Simulation summary

Calculations on Mn2FeRh2CoAl2 in No. 115 with PET-OMat-S (machine-learned potential) yield a unit cell volume (8 atoms) of 101.1 Å³. With r²SCAN, we obtain for AlPbO3 in P-31m a unit cell volume of 149.3 Å³ and a number of atoms in the cell of 10. Calculations on Cd2CrO4 in No. 69 with GGA-PBEsol (remark: not the ground state) yield a unit cell volume (Z = 4) of 319.2 Å³. With PET-MAD-S 1.6 (machine-learned potential), we obtain for Mg2AuAl in No. 69 a unit cell volume (Z = 4) of 283.4 Å³. Calculations on Cu2B2SeS3 in No. 5 with r²SCAN yield a unit cell volume of 235.4 Å³ and a number of atoms in the cell of 16. With r²SCAN, we obtain for ZrNb3 in No. 63 a unit cell volume of 307.4 Å³ and a number of atoms in the cell of 16. With MACE-MPA-0 (machine-learned potential), we obtain for Sc3TiAl2O9 in P-3m1 a unit cell volume of 157.4 Å³ and a number of atoms in the cell of 15. Calculations on AgAuIn2Se4 in No. 7 with r²SCAN+rVV10 yield a unit cell volume of 433.8 Å³ and a number of formula units Z of 2. Calculations on MnIrPtAu in No. 47 with PET-OMat-S (machine-learned potential) yield a unit cell volume of 61.17 Å³ and a number of atoms in the cell of 4. Calculations on α-hafnium with r²SCAN yield a unit cell volume of 44.46 Å³ and a number of atoms in the cell of 2. Calculations on SrHg4Cd in No. 174 with r²SCAN yield a unit cell volume (6 atoms) of 158.5 Å³. Calculations on BaAgGa3 in No. 107 with GGA-PBEsol yield a unit cell volume (Z = 2) of 223.8 Å³. Calculations on LiPt4Ni2Pd2 in No. 44 with PET-OMat-S (machine-learned potential) yield a unit cell volume of 253.3 Å³ and a number of atoms in the cell of 18. Calculations on AgGa2SbTe2 in I-4m2 with r²SCAN yield a unit cell volume (12 atoms) of 362.3 Å³ and a volume per atom of 30.19 Å³. With WC, we obtain for BiSO3F in No. 11 a unit cell volume (12 atoms) of 210.1 Å³. Calculations on GaAlO3 in Pna21 with r²SCAN yield a unit cell volume (40 atoms) of 384.4 Å³. Calculations on Cr5Si in No. 65 with GGA-PBEsol yield a unit cell volume (12 atoms) of 133.8 Å³. Calculations on TiV2B2C in No. 65 with GGA-PBE yield a unit cell volume of 115.4 Å³ and a number of atoms in the cell of 12. Calculations on TlCuMnCl5 in No. 15 with r²SCAN+U+rVV10 yield a unit cell volume of 797.1 Å³ and a number of atoms in the cell of 32. With MACE-MPA-0 (machine-learned potential), we obtain for Ba2TiSnS6 in Fm-3m a unit cell volume (Z = 4) of 960.7 Å³. Calculations on NbRuNiAl in No. 119 with LDA yield a unit cell volume of 107.9 Å³ and a number of formula units Z of 2. Calculations on CuScTe2 in No. 113 with r²SCAN+rVV10 yield a unit cell volume of 197.8 Å³ and a number of atoms in the cell of 8. With PBE+D3, we obtain for defect chalcopyrite HgIn2Te4 in I-4 a unit cell volume (14 atoms) of 485.1 Å³. Calculations on Zr4NbHgCdTlB8 in No. 156 with r²SCAN yield a unit cell volume of 215.8 Å³ and a number of atoms in the cell of 16. With r²SCAN, we obtain for cubic bismuth trifluoride a unit cell volume of 186.2 Å³ and a number of atoms in the cell of 16. Calculations on TaNbMo3 in No. 107 with AM05 yield a unit cell volume of 160.8 Å³, a number of formula units Z of 2 and a volume per atom of 16.08 Å³. With GGA-PBEsol, we obtain for Ca2CrNiO6 in No. 123 a unit cell volume (10 atoms) of 102.0 Å³ and a volume per atom of 10.20 Å³. With PET-OMAD-S (machine-learned potential), we obtain for ScInAlN3 in P3m1 a unit cell volume of 63.95 Å³, a number of atoms in the cell of 6 and a volume per atom of 10.66 Å³. With r²SCAN, we obtain for ZrNi2SiGe in No. 107 a unit cell volume (30 atoms) of 423.0 Å³. Calculations on ZnInAlS4 in No. 82 with LDA yield a unit cell volume of 297.8 Å³ and a number of formula units Z of 2. With GGA-PBE, we obtain for magnesium cyanamide in No. 166 a unit cell volume (hexagonal axes, Z = 3) of 134.4 Å³. Calculations on Rb3K3CrCl8 in No. 12 with r²SCAN+U+rVV10 yield a unit cell volume of 991.2 Å³, a number of atoms in the cell of 30 and a volume per atom of 33.04 Å³.